DFT results

[r2SCAN+U] Mn3O4F2 (P21/c): convex hull distance ΔE_hull = 55 meV/atom, calculated density = 4.76 g/cm³
[DFT (r2SCAN)] Zn3GaB6PO12 (R3m): convex hull distance ΔE_hull = 0.0 meV/atom, energy of cohesion = 5.78 eV atom⁻¹, calculated density = 4.15 g/cm³
[DFT (r2SCAN)] Cs2(HF)(HF2)Cl (Fmm2): convex hull distance ΔE_hull = 42 meV/atom, energy of cohesion = 3.42 eV atom⁻¹, calculated density = 3.51 g/cm³
[DFT (r2SCAN)] Ba(PF6)Cl (R3m): convex hull distance ΔE_hull = 5 meV/atom, energy of cohesion = 4.43 eV atom⁻¹, calculated density = 3.26 g/cm³
[DFT (r2SCAN)] Ba3NpHf2O9 (P-3m1): convex hull distance ΔE_hull = 19 meV/atom, energy of cohesion = 6.81 eV atom⁻¹, calculated density = 8.22 g/cm³, ΔEf with SOC = -3.552 eV atom⁻¹
[r2SCAN+rVV10] GdOAt (P4/nmm): convex hull distance ΔE_hull = 0.0 meV/atom, calculated density = 8.37 g/cm³, ΔEf with SOC = -2.788 eV atom⁻¹
[r2SCAN+U] Ba2MnTiO6 (R-3m): convex hull distance ΔE_hull = 26 meV/atom, calculated density = 6.03 g/cm³
[r2SCAN+rVV10] SiTe2 (P21/c): convex hull distance ΔE_hull = 7 meV/atom, energy of cohesion = 3.35 eV atom⁻¹, calculated density = 4.66 g/cm³, ΔEf with SOC = -0.068 eV atom⁻¹ [experiment: SiTe2 (phase not stated): density = 4.39 g/cm³]
[r2SCAN+rVV10] Na3PmTb2Te6 (C2/m) (remark: 4f levels left out): convex hull distance ΔE_hull = 1 meV/atom, calculated density = 5.68 g/cm³, ΔEf with SOC = -1.562 eV atom⁻¹
[r2SCAN+rVV10] C20H10ClFN2O (P-1): convex hull distance ΔE_hull = 304 meV/atom, energy of cohesion = 5.56 eV atom⁻¹, calculated density = 1.62 g/cm³
[r2SCAN+rVV10] ε-InSe (P-6m2): convex hull distance ΔE_hull = 0.0 meV/atom, energy of cohesion = 3.33 eV atom⁻¹, calculated density = 5.47 g/cm³ [experiment: InSe (phase not stated): density = 5.55 g/cm³]
[DFT (r2SCAN)] Na2BaAl4Si4O16 (Iba2): convex hull distance ΔE_hull = 0.0 meV/atom, energy of cohesion = 6.19 eV atom⁻¹, calculated density = 3.07 g/cm³ [experiment: Na2BaAl4Si4O16 (banalsite, Ibam): density = 3.065 g/cm³ (measured specific gravity, natural mineral)]